{"compound": "zinc-blende boron monophosphide", "space_group": "F-43m, #216", "system": "point defect V_P", "method": "r2SCAN with HSE06 band edges", "remark": "further charges may be stable", "ZPL position for electron capture by a center of charge +1 [eV]": 0.99, "relaxation energy for electron capture in charge state +1 [eV]": 0.08, "luminescence band maximum for radiative capture of an electron by the defect with charge +1 [eV]": 0.91, "FWHM at room temperature of the luminescence from electron capture by a centre of charge +1 [eV]": 0.15}
{"compound": "CrPd6Sc(112)", "space_group": "P4/mmm, #123", "system": "outermost layer CrPd6Sc, subsurface CrPd6Sc", "method": "r2SCAN", "surface energy [J m-2]": 1.56}
{"compound": "Mn3OsSi4Y2", "space_group": "P-4m2, #115", "method": "PBEsol+DMFT", "largest persistent d-electron local moment in the paramagnet [Bohr magnetons]": 2.496, "maximum equal-time d-shell moment [Bohr magnetons]": 2.884}
{"compound": "(La2O3)0.303(TiO2)0.485(Ta2O5)0.212 glass", "method": "r2SCAN+rVV10", "remark": "a learned potential made the glass; this method failed its lab check; its conductivities tend to be low", "Allen–Feldman thermal conductivity κ_AF at room temperature [W/(m·K)]": 0.725, "α(300 K) [mm²/s]": 0.320}
{"compound": "SSe2Zn3", "space_group": "Cc, #9", "system": "point defect V_S, at the chemical potential limit most favorable to the defect", "method": "r2SCAN with HSE06 band edges", "formation energy at the VBM for charge state +2 [eV]": -0.59, "formation energy at the VBM for charge state +1 [eV]": 1.24, "formation energy at the VBM for charge state 0 [eV]": 2.15, "formation energy at the VBM for charge state -1 [eV]": 4.65, "formation energy at the VBM for charge state -2 [eV]": 6.92}
{"compound": "Au2Ca3Zn9", "space_group": "Immm, #71", "method": "r2SCAN", "spectral reflectance R(λ) at 450 nm [%]": 64, "spectral reflectance R(λ) at 550 nm [%]": 67, "spectral reflectance R(λ) at 633 nm [%]": 70, "spectral reflectance R(λ) at 650 nm [%]": 71}
{"compound": "C5H3Cl2HgI2N", "space_group": "C2/c, #15", "method": "MACE-MPA-0+D3(BJ) (machine-learned potential)", "formation enthalpy [eV/atom]": -0.21}
{"compound": "O60Zn20Sn20 glass", "system": "point defect Zr_Sn", "method": "HSE06", "remark": "this method missed its lab check; a learned potential made the glass", "std. dev. over sites, vertical level vs. VBM, +1 → 0 [eV]": 0.21}